DFT results

- K2Ru3O8 in C2/m: r2SCAN hole mass (along b) 2.2 m_e, hole mass (along c) 15 m_e
- GaCrTi3Se8 in R3m: r2SCAN hole mass (in the ab plane) 6.9 m_e, hole mass (along c) 7.0 m_e
- CsAsIF3 in C2/m: r2SCAN hole mass (at 20° from the normal to the ab plane) 0.91 m_e, hole mass (along b) 4.6 m_e, hole mass (at 20° from a) 24 m_e
- Na2Si3O7 in C2/c: r2SCAN hole mass (at 6° from the normal to the bc plane) 2.0 m_e, hole mass (along b) 3.6 m_e, hole mass (at 6° from c) 4.6 m_e
- BaReO4 in I41/a: r2SCAN hole mass (in the ab plane) 21 m_e, hole mass (along c) 10 m_e
- Cs2LiTiSb2 in Ibam: r2SCAN+rVV10 hole mass (along b) 9.0 m_e, hole mass (along c) 10 m_e, hole mass (along a) 46 m_e
- corundum-type Co4Nb2O9: r2SCAN+U hole mass (in the ab plane) 18 m_e, hole mass (along c) 42 m_e
- CaAgBiF6 in P42nm: r2SCAN hole mass (in the ab plane) 8.0 m_e
- CsKCaCl4 in I4mm: r2SCAN+rVV10 hole mass (in the ab plane) 9.9 m_e, hole mass (along c) 4.4 m_e
- RbHS3 in P21: r2SCAN+rVV10 hole mass (at 5° from a) 1.1 m_e, hole mass (along b) 7.2 m_e, hole mass (at 5° from the normal to the ab plane) 16 m_e
- GdPoI in Pmmn: r2SCAN+rVV10 hole mass (along a) 0.27 m_e, hole mass (along b) 0.65 m_e
- CrSeS in P-3m1: r2SCAN+rVV10 hole mass (in the ab plane) 4.2 m_e, hole mass (along c) 0.71 m_e
- CaRuO3 in R-3: r2SCAN hole mass (in the ab plane) 11 m_e, hole mass (along c) 2.9 m_e
- Cs3KAu2Sb2 in Pm: r2SCAN+rVV10 hole mass (at 10° from a) 1.2 m_e, hole mass (along b) 2.0 m_e, hole mass (at 10° from the normal to the ab plane) 4.2 m_e
- fergusonite TbTaO4: r2SCAN hole mass (at 10° from the normal to the ab plane) 1.1 m_e, hole mass (at 10° from a) 3.0 m_e, hole mass (along b) 6.3 m_e
- Re2Sb4O13 in P-1: r2SCAN+rVV10 hole mass (at 12° from b) 1.4 m_e, hole mass (at 14° from [101]) 3.4 m_e, hole mass (at 10° from [10−1]) 5.3 m_e
- BiAs3S6 in P21/m: r2SCAN+rVV10 hole mass (along b) 0.59 m_e, hole mass (at 10° from [10−1]) 0.91 m_e, hole mass (at 9° from [101]) 4.0 m_e
- RbH2I in Pmmn: r2SCAN+rVV10 hole mass (along a) 2.1 m_e, hole mass (along b) 2.6 m_e, hole mass (along c) 9.5 m_e
- ZnNiP4O12 in C2/c: r2SCAN+U hole mass (along c) 3.1 m_e, hole mass (along b) 4.3 m_e
- CsMg4SbP2 in P4/mmm: r2SCAN+rVV10 hole mass (in the ab plane) 1.8 m_e, hole mass (along c) 3.2 m_e
- Li5VCl8 in Cmmm: r2SCAN+U hole mass (along a) 20 m_e, hole mass (along c) 38 m_e
- Cs2Tm2HfTe6 in C2/m: r2SCAN+rVV10 hole mass (along a) 0.30 m_e, hole mass (along b) 0.30 m_e, hole mass (normal to the ab plane) 11 m_e
- C8H7ClN2 in C2/c: r2SCAN+rVV10 hole mass (along b) 1.9 m_e, hole mass (at 3° from a) 15 m_e, hole mass (at 3° from the normal to the ab plane) 36 m_e
- Li3Sm3ZrSe8 in R-3m: r2SCAN+rVV10 hole mass (in the ab plane) 2.1 m_e, hole mass (along c) 0.35 m_e